Simulation summary

9R perovskite barium metasilicate, Ba vacancy, Wyckoff position 6c at (0, 0, 0.21), growth conditions giving the defect its lowest formation energy by r²SCAN with HSE06 band edges → formation energy with Fermi level in mid gap 0.05 eV
CuAu-ordered GaAlAs2 (P-4m2), Si on Ga's site, in the growth that favours it most by r²SCAN with HSE06 band edges → formation energy with Fermi level in mid gap 0.39 eV
monoclinic AgGeSbO5 (#15), Ag vacancy, in the growth regime where the defect forms most readily by r²SCAN with HSE06 band edges (remark: further charges may be stable) → formation energy with Fermi level in mid gap 0.81 eV
monoclinic ErMoO4Cl (#12), Tm atom occupying an Er lattice site, in the growth regime where the defect forms most readily by r²SCAN with HSE06 band edges → formation energy with Fermi level in mid gap 0.00 eV
triclinic C7H10Al3FNO12P3 (#2), C vacancy, 2i site, fractional coordinates 0.08, 0.24, 0.3, in equilibrium with the competing phases the host would decompose into by r²SCAN+rVV10 with HSE06 band edges (remark: further charges may be stable) → formation energy with Fermi level in mid gap 0.43 eV
SiC (P63mc), B on C's site, site 2a at 0 0 0.17, in the growth that favours it most by r²SCAN with HSE06 band edges → formation energy with Fermi level in mid gap 1.48 eV
trigonal MgZnSe2 (#156), Zn vacancy, in the growth regime where the defect forms most readily by r²SCAN+rVV10 with HSE06 band edges → formation energy with Fermi level in mid gap 1.52 eV
orthorhombic bismuth indate (BiInO3) (#33), In vacancy, in the growth regime where the defect forms most readily by r²SCAN with HSE06 band edges → formation energy with Fermi level in mid gap 0.59 eV
SrCuTeF (P4/nmm), Cu vacancy, in the growth that favours it most by r²SCAN with HSE06 band edges → formation energy with Fermi level in mid gap -0.72 eV
rhombohedral La3BiO6 (#148), La vacancy, in the growth regime where the defect forms most readily by r²SCAN with HSE06 band edges (remark: further charges may be stable) → formation energy with Fermi level in mid gap -1.65 eV
monoclinic Zn4O(AsO4)2 (#14), F atom occupying an O lattice site, 4e site at (0.49, 0.17, 0.01), most favorable growth conditions for the defect by r²SCAN with HSE06 band edges (remark: further charges may be stable) → formation energy with Fermi level in mid gap -0.24 eV
triclinic lanthanum disilicate (La2Si2O7) (#1), Zr atom occupying a La lattice site, under growth conditions most conducive to the defect, on the 1a site at (0.31, 0.0, 0.49) by r²SCAN with HSE06 band edges (remark: further charges may be stable) → formation energy with Fermi level in mid gap 0.16 eV
M-yttrium tantalate (#15), Cl atom occupying an O lattice site, 8f site at (0.16, 0.29, 0.66), most favorable growth conditions for the defect by r²SCAN with HSE06 band edges (remark: further charges may be stable) → formation energy with Fermi level in mid gap 1.20 eV
BiSb3Te6 (R-3m), Sb vacancy, in the growth that favours it most by r²SCAN+rVV10 with HSE06 band edges → formation energy with Fermi level in mid gap 0.16 eV
Cd4BeSe5 (I-4), Cd vacancy, in the growth that favours it most by r²SCAN+rVV10 with HSE06 band edges (remark: further charges may be stable) → formation energy with Fermi level in mid gap 1.56 eV
SrHfO3 (Pnma), La on Sr's site, in the growth that favours it most by r²SCAN with HSE06 band edges (remark: further charges may be stable) → formation energy with Fermi level in mid gap -1.77 eV
Ba4Hf3O10 (I4/mmm), O vacancy, site 4e at 0 0 0.07, in the growth that favours it most by r²SCAN with HSE06 band edges (remark: further charges may be stable) → formation energy with Fermi level in mid gap -1.04 eV
tetragonal Hg3CdS4 (#121), Li atom occupying a Cd lattice site, in the growth regime where the defect forms most readily by r²SCAN+rVV10 with HSE06 band edges → formation energy with Fermi level in mid gap 0.48 eV
Cd4Te3S (Pmm2), F on Te's site, site 1c at 0.5 0 0.27, in the growth that favours it most by r²SCAN+rVV10 with HSE06 band edges → formation energy with Fermi level in mid gap 1.15 eV
tetragonal Cd3ZnTe4 (#121), In atom occupying a Cd lattice site, defect at 4d (0, 0.5, 0.25), synthesis conditions under which it forms most readily by r²SCAN+rVV10 with HSE06 band edges → formation energy with Fermi level in mid gap 0.09 eV
monoclinic YScSe3 (#12), H interstitial defect, in the growth regime where the defect forms most readily by r²SCAN+rVV10 with HSE06 band edges → formation energy with Fermi level in mid gap 1.23 eV
cubic copper(I) nitride, Cu vacancy, atomic chemical potentials pinned by the products of host decomposition by r²SCAN with HSE06 band edges → formation energy with Fermi level in mid gap 0.88 eV
gallium(III) arsenide (GaAs), P interstitial defect, in the growth regime where the defect forms most readily by r²SCAN with HSE06 band edges → formation energy with Fermi level in mid gap 3.72 eV
tetragonal Be2TeSe (#122), Te on the Se site, in the growth regime where the defect forms most readily by r²SCAN with HSE06 band edges → formation energy with Fermi level in mid gap 0.09 eV
tetragonal CdZnTe2 (#115), Te vacancy, in the growth regime where the defect forms most readily by r²SCAN+rVV10 with HSE06 band edges → formation energy with Fermi level in mid gap 1.62 eV
tetragonal KNaNdTaO5 (#129), Mg atom occupying a Nd lattice site, in the growth regime where the defect forms most readily by r²SCAN with HSE06 band edges (remark: further charges may be stable) → formation energy with Fermi level in mid gap 1.53 eV
tetragonal copper aluminum telluride (CuAlTe2) (#122), vanadium atom occupying a Cu lattice site, in the growth regime where the defect forms most readily by r²SCAN+rVV10 with HSE06 band edges → formation energy with Fermi level in mid gap 1.89 eV
Sr3AlAs3 (Cmce), interstitial Al, in the growth that favours it most by r²SCAN+rVV10 with HSE06 band edges → formation energy with Fermi level in mid gap 1.84 eV
hexagonal SrAs (#189), N atom occupying an As lattice site, 2e site at (0, 0, 0.3), most favorable growth conditions for the defect by r²SCAN+rVV10 with HSE06 band edges (remark: further charges may be stable) → formation energy with Fermi level in mid gap 2.41 eV
tetragonal BeAl2SiN4 (#121), Ga atom occupying a Be lattice site, in the growth regime where the defect forms most readily by r²SCAN with HSE06 band edges → formation energy with Fermi level in mid gap -0.79 eV
cubic Ga7AlSb8 (#216), Sb on the Al site, in the growth regime where the defect forms most readily by r²SCAN+rVV10 with HSE06 band edges (remark: further charges may be stable) → formation energy with Fermi level in mid gap 1.53 eV